Computed values

According to r2SCAN+rVV10, orthorhombic Na2S5(110) on top of cubic GaAs(110) has a work of separation of 0.452 J/m², a shortest distance across of 2.23 Å and an interface dipole of -1.16 eV.

According to r2SCAN+rVV10, orthorhombic Ag3Sn(001) on top of β-TeO3(10-11) (remark: this method failed a lab check: work of separation) has a work of separation of 2.21 J/m².

According to r2SCAN+rVV10, cubic CoAl(111) on top of cubic NiAl(111), fit 4 has a work of separation of 6.02 J/m², a shortest distance across of 2.43 Å and a contact potential of 0.245 eV.

According to r2SCAN+rVV10, Fm-3m Al(111) on P63mc CdSe(11-20) (remark: this method failed a lab check: work of separation) has a work of separation of 0.55 J/m².

At the r2SCAN+rVV10 level, P63/mmc Ti(0001) on P21 HfZrO4(102) [ferroelectric hafnia (210)] (remark: this method failed a lab check: work of separation) shows a work of separation of 2.51 J/m².

At the r2SCAN+rVV10 level, cubic LaSe(100) on top of cubic NdSe(100) shows a work of separation of 1.51 J/m², a shortest distance across of 2.98 Å and a contact potential of -0.233 eV.

At the r2SCAN+rVV10 level, tetragonal TaO2(100) on top of fcc Au(111) shows a work of separation of 0.765 J/m², a shortest distance across of 2.58 Å and a contact potential of -0.898 eV.

According to r2SCAN+rVV10, δ-NbN(100) on top of CaCu5-type ThIr5(10-10) has a work of separation of 3.02 J/m², a shortest distance across of 2.10 Å and a contact potential of -2.53 eV.

According to r2SCAN+rVV10, bcc W(100) on top of cubic Mo3Ge(100) has a work of separation of 5.59 J/m², a shortest distance across of 2.56 Å and a contact potential of 0.33 eV.

At the r2SCAN+rVV10 level, cubic MgAl2O4(110) on top of monoclinic LaTaO4(100) shows a work of separation of 1.54 J/m², a shortest distance across of 1.80 Å and an interface dipole of 0.84 eV.

According to r2SCAN+rVV10, P-3m1 HfS2(0001) on R-3c TeO3(0001) has a work of separation of 1.14 J/m², a shortest distance across of 1.51 Å and an interface dipole of -0.326 eV.

According to r2SCAN+rVV10, cubic BAs(110) on top of rhombohedral BaTiO3(11-20) has a work of separation of 1.47 J/m², a shortest distance across of 1.43 Å and an interface dipole of 1.47 eV.

At the r2SCAN+rVV10 level, P-3m1 SnS2(0001) on C2221 Y3TaO7(110) shows a work of separation of 0.499 J/m², a shortest distance across of 2.91 Å and an interface dipole of -0.0417 eV.

At the r2SCAN+rVV10 level, P63/mmc V2AlC(0001) on Pbca HfO2(011) (remark: this method failed a lab check: work of separation) shows a work of separation of 2.27 J/m².

At the r2SCAN+rVV10 level, NiAl(110) deposited on fluorite-structured CoSi2(110) shows a work of separation of 3.12 J/m², a work of adhesion (at most twice the metal's surface energy) of 3.12 J/m² and a spacing of 1.99 Å.

At the r2SCAN+rVV10 level, I41/amd Sn(101) on R-3m Ti8C5(01-15), fit 3 shows a work of separation of 2.68 J/m², a shortest distance across of 2.34 Å and a contact potential of 0.265 eV.